DFT results

compound  space group  functional  result
MgScCuSn  F-43m, No. 216  hybrid DFT (HSE06)  unit-cell volume (Z = 4) 310.2 Å³; volume per atom 19.39 Å³
Rh3Tl4  R-3m  DFT (PBEsol)  unit cell volume (hexagonal axes) 407.4 Å³; number of formula units Z 3
Mg2Pb2SnS5  R3m, No. 160  r2SCAN+SOC  unit cell volume (hexagonal axes, 30 atoms) 677.5 Å³; volume per atom 22.58 Å³
Ca2CdO3  Immm, No. 71  MACE-MPA-0 (machine-learned potential)  unit-cell volume 178.7 Å³; number of formula units Z 2; volume per atom 14.89 Å³
GaSiS  R-3m, No. 166  optB88-vdW  unit-cell volume (hexagonal axes) 401.7 Å³; number of formula units Z 6
NbPSe  P4/nmm  PET-OMat-S (machine-learned potential)  volume of the conventional unit cell 113.6 Å³; number of formula units Z 2
Zr3ON2S2  R-3m  r2SCAN+rVV10  cell volume V (hexagonal axes, 48 atoms) 736.8 Å³
LiNiBr4  I-4, No. 82  DFT (r2SCAN)  unit cell volume (Z = 2) 365.0 Å³
SrCeAgSe3  Cmcm  r2SCAN+rVV10  unit cell volume (Z = 4) 642.7 Å³
CdHg4Te5  I-4m2, No. 119  PW91  cell volume V 731.7 Å³; number of formula units Z 2; volume per atom 36.59 Å³
Pb4SSe2Te  P4/mmm, No. 123  hybrid DFT (HSE06)  unit cell volume 240.9 Å³; number of formula units Z 1
ZnO  P42/mnm  PET-OMat-S (machine-learned potential)  conventional cell volume 103.9 Å³; number of atoms in the cell 8
ZrWAlC  P-6m2, No. 187  DFT (r2SCAN)  conventional cell volume 119.8 Å³; number of formula units Z 2
ZnSbAs2  Cm, No. 8  DFT (PBEsol)  cell volume (Z = 2) 173.5 Å³
Sb(SeO3)F3  P-1, No. 2  vdW-DF-cx  unit cell volume 251.0 Å³; number of formula units Z 2
SnHg2Se2Te  Imm2, No. 44  DFT (PBEsol)  volume of the conventional unit cell (12 atoms) 335.3 Å³; volume per atom 27.95 Å³
YRhAl  Pnma  DFT (r2SCAN)  unit cell volume (12 atoms) 228.8 Å³
La3Au3AsP2H3  R3  SCAN  unit cell volume (hexagonal axes, Z = 3) 639.1 Å³
NaSe  P-1  DFT (r2SCAN)  unit cell volume 110.4 Å³; number of atoms in the cell 4
BaPBiO6  P312  AM05  unit cell volume (Z = 1) 135.0 Å³; volume per atom 15.00 Å³
Hf2N2O  C2/m  DFT (PBEsol)  cell volume 347.8 Å³; number of atoms in the cell 30
ScPt5Si  P4/mmm, No. 123  DFT (r2SCAN)  volume of the conventional unit cell (7 atoms) 109.5 Å³; volume per atom 15.65 Å³
Ba2AuCu  P4/mmm, No. 123  DFT (PBEsol)  unit-cell volume (4 atoms) 116.8 Å³
NiAgTe  F-43m, No. 216  DFT-LDA  cell volume V (Z = 4) 214.2 Å³